Simulation summary

DFT (r2SCAN) predicts that NaGeAsO₅ [C2/c, No. 15] has a distance to the next valence band of 0.21 eV.

DFT (r2SCAN) predicts that 2H delafossite CuGaO₂ has an energy above hull of 0.0 meV/atom, a cohesive energy of 4.61 eV/atom and a density of 6.30 g/cm³. In the lab, CuGaO2 (R-3m) shows a density of 6.034 g/cm³ (X-ray).

DFT (r2SCAN) predicts that Ca₅Au₃ [I4/mcm, No. 140] has a nearest neighbours (Au–Au) of 2.84 Å and a nearest neighbours (Ca–Au) of 3.05 Å.

hybrid DFT (HSE06) gives La₂CuS₄ [P2₁/m, No. 11] a theoretical band gap of 0.0 eV.